DFT results

monoclinic CdBiSe<sub>2</sub>Br in C2/m, no. 12
functional: r²SCAN+rVV10
computed minimum direct band gap with spin-orbit coupling: 1.30 eV

monoclinic C<sub>4</sub>H<sub>10</sub>Cl<sub>4</sub>S<sub>2</sub>Te in P2<sub>1</sub>, no. 4
functional: r²SCAN+rVV10
computed minimum direct band gap with spin-orbit coupling: 2.38 eV

monoclinic Pb<sub>3</sub>Rb<sub>2</sub>O<sub>6</sub> in C2/m, no. 12
functional: DFT-r2SCAN
computed minimum direct band gap with spin-orbit coupling: 1.57 eV

triclinic C<sub>15</sub>H<sub>13</sub>IN<sub>2</sub>OS in P-1, no. 2
functional: r²SCAN+rVV10
computed minimum direct band gap with spin-orbit coupling: 2.41 eV

trigonal RbBiSe<sub>2</sub>O<sub>8</sub> in P-3, no. 147
functional: DFT-r2SCAN
computed minimum direct band gap with spin-orbit coupling: 3.51 eV

K3LaAc2S6 in C2/m
functional: r²SCAN+rVV10
computed minimum direct band gap with spin-orbit coupling: 3.14 eV

rhombohedral VTlCl<sub>6</sub> in R-3, no. 148
functional: r²SCAN+rVV10
computed minimum direct band gap with spin-orbit coupling: 1.08 eV

monoclinic BeSb<sub>2</sub> in C2/c, no. 15
functional: r²SCAN+rVV10
computed minimum direct band gap with spin-orbit coupling: 0.23 eV